Calculated properties

compound, symmetry, system, method, remark, result
C10H14Cl2MnN2O2, P-1, -, r2SCAN+rVV10, -, average atomic basin volume of nitrogen from Bader analysis 13.3 Å3; average atomic basin volume of hydrogen from Bader analysis 4.9 Å3; average atomic basin volume of manganese from Bader analysis 10.6 Å3; average atomic basin volume of carbon from Bader analysis 10.3 Å3; average atomic basin volume of oxygen from Bader analysis 17.7 Å3; average atomic basin volume of chlorine from Bader analysis 32.2 Å3
lutetium molybdate (Lu2Mo3O12), C2/c, temperature: 300 K, DFT-r2SCAN, -, median mean free path (MFP) of heat-conducting phonons 8.4 nm; κ-weighted median phonon speed 2.1 km s⁻¹; median heat-carrier lifetime 3.4 ps
Sr2ZnGe2Si, P6_3/mmc, -, DFT-r2SCAN, -, Vzz at the Si nucleus 0.05 ×10²¹ V/m²; Si quadrupolar asymmetry parameter ηQ 0.00
TiNi15Sn4, P4/mmm, -, DFT-r2SCAN, -, average atomic basin volume of titanium from Bader analysis 8.9 Å3; average atomic basin volume of nickel from Bader analysis 11.9 Å3; average atomic basin volume of tin from Bader analysis 14.7 Å3
ordered CaZr0.5Ti0.5GeO5, P-1, holes, r2SCAN + spin-orbit coupling, -, thermopower at 900 K for a doping level of 1e+18 cm⁻³ 824 μV K⁻¹; thermopower at 900 K for a doping level of 1e+19 cm⁻³ 626 μV K⁻¹; thermopower at 900 K for a doping level of 1e+20 cm⁻³ 428 μV K⁻¹; thermopower at 900 K for a doping level of 1e+21 cm⁻³ 235 μV K⁻¹
"aluminum silicon magnesium phosphorus oxide glass (Si/(Al+Si+Mg+P) = 0.3, Mg/(Al+Si+Mg+P) = 0.23, P/(Al+Si+Mg+P) = 0.07)", -, -, r2SCAN+rVV10, a learned potential made the glass, k_min(300 K) in the Cahill-Pohl model 1.3 W/(m·K); high-temperature minimum thermal conductivity (Cahill model) 1.6 W/(m·K); longitudinal acoustic (LA) sound velocity vLA 6.92 km s⁻¹; shear-wave velocity VS 3.81 km s⁻¹
BaPd8P4, I4/m, -, DFT-r2SCAN, -, "ε″ (interband, 0.5 eV) 68; ε″ (interband, 0.75 eV) 40; ε″ (interband, 1 eV) 37; ε″ (interband, 1.25 eV) 35; ε″ (interband, 1.5 eV) 23; ε″ (interband, 2 eV) 14"
BiAlTeO6, P-31c, temperature: 300, Boltzmann equation in r2SCAN, -, "average κL at 300 K (BTE, r2SCAN) 6.53 W/(m·K); lowest directional κL at 300 K (r2SCAN) 5.10 W/(m·K); ratio of maximum to minimum directional lattice thermal conductivity at 300 K from the Boltzmann transport equation with the r2SCAN functional 1.42; r2SCAN Boltzmann-equation mean phonon linewidth relative to frequency at 300 K 1.17 %; fraction of the phonon thermal conductivity carried by interband tunneling at 300 K (r2SCAN BTE) 5.80 %"
Sr3UO6, P21/c, -, DFT-r2SCAN, -, calculated smallest valence-to-conduction band separation at the same k-point 2.50 eV; bandgap calculated with spin–orbit coupling (SOC) 2.17 eV
Cs3RbV2O7, C2/m, -, DFT-r2SCAN, -, electron effective mass 4.70 m_0
MgTi6Pd12, R-3, -, DFT-r2SCAN, -, average atomic basin volume of magnesium from Bader analysis 5.5 Å3; average atomic basin volume of titanium from Bader analysis 10.4 Å3; average atomic basin volume of palladium from Bader analysis 18.5 Å3
Cu2Cd3Ge4S12, I-4, -, DFT-HSE06, -, calculated VBM–CBM gap 2.46 eV
TlCuO, C2/c, -, r2SCAN+U, -, ΔHf -0.61 eV per atom
Zr3Ti3Ga2Si, P-62m, -, DFT-r2SCAN, -, ΔHf -0.64 eV per atom
BiTaO4, Pnc2, -, DFT-r2SCAN, -, frequency ω of the strongest infrared-active mode 483 cm^-1; integrated molar absorption coefficient of the strongest IR band 1855 km/mol; summed IR intensity ΣI_IR 8925 km/mol; frequency of the highest polar LO mode 759 cm^-1
manganese tetraboride (MnB4), Pnnm, -, DFT-HSE06, -, lowest zone-centre optic mode frequency (negative when imaginary) 309.0 cm^-1
graftonite-type manganous phosphate, P2_1/c, -, r2SCAN+U, -, stiffness coefficient c44 34.1 GPa; stiffness coefficient c55 40.5 GPa; stiffness coefficient c66 48.5 GPa; stiffness coefficient c15 -1.7 GPa; stiffness coefficient c25 -2.5 GPa; stiffness coefficient c35 -2.3 GPa
MnAsTe4, P2/m, -, r2SCAN+rVV10, -, ΔHf -0.15 eV per atom
GaAl5P5Sb, P3m1, -, DFT (LDA), -, DOS within ~0.4 eV of EF 0.059 states/eV per atom
Sr3GaN3, P6_3/m, missing gallium atom (VGa), r2SCAN with HSE06 band edges, further charges may be stable, number of unpaired electrons (q = +3) 0.00; number of unpaired electrons (q = +2) 1
Ca2NiSi3, C222_1, "(100) face, nonmagnetic calculation", DFT-r2SCAN, -, work function Φ 3.76 eV
WSiC2, P63mc, -, DFT-PBEsol, -, K0 235 GPa
Ba2GaSbS5, Cmc2_1, 121Sb Mössbauer spectrum, r2SCAN+rVV10, -, Sb Mössbauer shift δ (w.r.t. InSb) -7.59 mm/s; nuclear quadrupole coupling constant of antimony 8.00 mm/s; Vzz at the Sb nucleus -18.2 ×10²¹ V/m²; Sb quadrupolar asymmetry parameter ηQ 0.03
La2CuZnO6, R-3, -, DFT-r2SCAN, -, CIE 1976 lightness 65; color coordinate a* -2; colour coordinate b* 21; chroma in the CIE L*a*b* colour space 21
V4NiGa, Cmmm, -, DFT-r2SCAN, -, vanadium 3d density of states at the Fermi energy per eV per vanadium atom 0.66; nickel 3d density of states at the Fermi energy per eV per nickel atom 0.39; gallium 4s density of states at the Fermi energy per eV per gallium atom 0.035; gallium 4p density of states at the Fermi energy per eV per gallium atom 0.20
Ag2CdSiS4, Pmn2_1, holes, HSE06 + spin-orbit coupling, -, maximum power factor per unit relaxation time (PF/τ) at 300 K 6.5 ×10¹⁰ W/(m K² s); maximum power factor per unit relaxation time (PF/τ) at 600 K 18 ×10¹⁰ W/(m K² s); maximum power factor per unit relaxation time (PF/τ) at 900 K 27 ×10¹⁰ W/(m K² s)
Hg2GeO4, Fddd, -, DFT-r2SCAN, -, O quadrupolar coupling constant CQ (absolute value) 6.42 MHz; frequency of the uppermost O NQR line 1.74 MHz
Ba2Ti5O9, Pmm2, -, r2SCAN+U, -, mean atomic volume 12.4 Å3/atom
La10Ga3Ge3, P-62m, -, DFT-r2SCAN, -, lanthanum 5d density of states at the Fermi energy per eV per lanthanum atom 0.57; lanthanum 4f density of states at the Fermi energy per eV per lanthanum atom 0.069; gallium 4s density of states at the Fermi energy per eV per gallium atom 0.015; gallium 4p density of states at the Fermi energy per eV per gallium atom 0.53; germanium 4s density of states at the Fermi energy per eV per germanium atom 0.011; germanium 4p density of states at the Fermi energy per eV per germanium atom 0.25
ordered In0.5Ga0.5Bi, C2/m, "(110) face, slab thickness = 12.8 Å", DFT-HSE06, -, work function Φ 4.05 eV
La2NiPtO6, P2_1/c, alternating spin-up and spin-down (001) planes, DFT-r2SCAN, -, total magnetic moment per atom 0.00 μB/atom
KMo3Te3, P6_3/m, -, r2SCAN+rVV10, -, T_vis of a 10 nm film 33 %; width of the hyperbolic region 0.30 eV; average interband contribution to Im(ε) in the 800–2500 nm range 1.8